K₂Os₃WO₁₂ (#8) by r2SCAN meta-GGA => unit cell volume 528.1 Å³, number of atoms in the cell 36
Hg₂SiF₆ (#160) by r2SCAN meta-GGA => unit cell volume (hexagonal axes, 27 atoms) 516.0 Å³
Nb₆RhPt (#200) by LAK => unit cell volume 142.7 Å³, number of formula units Z 1
KBeMnF₆ (#11) by PBE+U => unit cell volume 237.4 Å³, number of formula units Z 2
W₃SeS₅ (#8) by r²SCAN+D3(BJ) => unit cell volume 331.7 Å³, number of formula units Z 2
PbTaNbO₆ (#8) by r²SCAN+rVV10 => unit cell volume (18 atoms) 264.1 Å³, volume per atom 14.67 Å³
La₂NbO₄ (#87) by r2SCAN meta-GGA => unit cell volume 473.2 Å³, number of atoms in the cell 28, volume per atom 16.90 Å³
wurtzite ZnS (P63mc) by PET-OMat-S+D3(BJ) (machine-learned potential) => unit cell volume (4 atoms) 77.91 Å³, volume per atom 19.48 Å³
rhombohedral lithium metaniobate (#161) by HSE06 hybrid DFT => unit cell volume (hexagonal axes, Z = 6) 315.2 Å³, volume per atom 10.51 Å³
LaAgZnAl (F-43m) by r2SCAN meta-GGA => unit cell volume (Z = 4) 339.5 Å³, volume per atom 21.22 Å³
C₆H₅FN₂ (#2) by rVV10 => unit cell volume 281.1 Å³, number of atoms in the cell 28
Li₂NiMnTi₂O₈ (#12) by r²SCAN+U => unit cell volume 287.0 Å³, number of formula units Z 2
SnNb₇V₇SiO₃₂ (#1) by r²SCAN+U => unit cell volume 512.6 Å³, number of atoms in the cell 48
InSH (#187) by SG4 => unit cell volume (Z = 1) 42.36 Å³
thallium manganese trifluoride (#221) by r²SCAN+U => unit cell volume (5 atoms) 76.30 Å³, volume per atom 15.26 Å³
TiIr₂In (#123) by DFT (PBEsol) => unit cell volume (Z = 1) 62.18 Å³